HSE06 run on Mg4S2SeTe in R3m finished: V/N = 26.1 Å³/atom
HSE06 run on Zr4AsSe5 in C2/m finished: V/N = 23.5 Å³/atom
r2SCAN+U run on Ni2ZnO4 in P1 finished: V/N = 9.9 Å³/atom
HSE06+D3(BJ) run on Sn3GeS2Se6 in P3m1, +1.6% biaxial strain in the (0001) plane finished: V/N = 23.5 Å³/atom